With r²SCAN, we obtain for D03 YMg3 a states at the Fermi level of 0.45 per eV per atom.